First-principles data

[DFT (r2SCAN)] hexagonal LuFe3B2 (P6/mmm): cell volume V = 66.48 Å³, number of formula units Z = 1, volume per atom = 11.08 Å³
[DFT (r2SCAN)] Ba2TiVS6 (P-3m1): cell volume V = 225.9 Å³, number of formula units Z = 1
[MACE-MPA-0 (machine-learned potential)] hexagonal TaMoC2 (P-6m2): cell volume V = 43.82 Å³, number of atoms in the cell = 4
[DFT (LDA)] monoclinic BaSe2 (C2/c): cell volume V (Z = 4) = 367.7 Å³
[PET-OMat-S (machine-learned potential)] trigonal Co7GeSi (P3m1): cell volume V = 100.1 Å³, number of formula units Z = 1
[PET-OMat-S (machine-learned potential)] monoclinic WAs2 (C2/m): cell volume V (Z = 4) = 208.4 Å³
[vdW-DF-cx] C15 LuFe2: cell volume V = 345.8 Å³, number of atoms in the cell = 24
[TM] CaSb2SnO6 (R3): cell volume V (hexagonal axes) = 474.2 Å³, number of atoms in the cell = 30
[DFT (r2SCAN)] cubic Fe2Pd (Fd-3m): cell volume V = 313.2 Å³, number of formula units Z = 8, volume per atom = 13.05 Å³
[DFT-PBEsol] orthorhombic KHg2BSe2S2 (Pmn21): cell volume V = 372.9 Å³, number of atoms in the cell = 16, volume per atom = 23.31 Å³
[DFT-PBE] La6AlSb (P4/mmm): cell volume V (8 atoms) = 250.0 Å³
[DFT-PBEsol] orthorhombic FePt2Pd (Pmmm): cell volume V = 56.55 Å³, number of atoms in the cell = 4
[DFT-PBEsol] tetragonal LaCuGe3 (I4mm): cell volume V = 191.6 Å³, number of atoms in the cell = 10
[DFT (r2SCAN)] ZrTi3Ge4Si4 (C222): cell volume V (24 atoms) = 372.8 Å³
[DFT (r2SCAN)] monoclinic Ba6Sn2OS (P21/c): cell volume V = 746.2 Å³, number of formula units Z = 2
[revTPSS] tetragonal CaNiIn5 (P4/mmm): cell volume V = 153.9 Å³, number of atoms in the cell = 7
[DFT (r2SCAN)] monoclinic K4IrS4 (C2/m) (remark: not the ground state): cell volume V (18 atoms) = 518.7 Å³
[DFT (r2SCAN)] orthorhombic BiPdO4 (Cmmm): cell volume V = 151.3 Å³, number of formula units Z = 2, volume per atom = 12.61 Å³
[hybrid DFT (HSE06)] monoclinic GaAlSnO5 (C2/m): cell volume V (32 atoms) = 386.6 Å³, volume per atom = 12.08 Å³
[r²SCAN+rVV10] FrMnCl3 (P63/mmc) (remark: not the ground state): cell volume V (Z = 2) = 285.6 Å³, volume per atom = 28.56 Å³
[PBE+D3(BJ)] trigonal NbWMo2S8 (P3m1): cell volume V = 211.4 Å³, number of atoms in the cell = 12, volume per atom = 17.61 Å³
[r²SCAN+rVV10] rhombohedral Pb4CdSe5 (R-3m): cell volume V (hexagonal axes) = 827.4 Å³, number of atoms in the cell = 30
[DFT (r2SCAN)] SrPd2Ga2 (I4/mmm): cell volume V (10 atoms) = 201.9 Å³
[PET-OMat-S (machine-learned potential)] tetragonal Mg2Rh2Zn (P4/mbm): cell volume V = 165.7 Å³, number of atoms in the cell = 10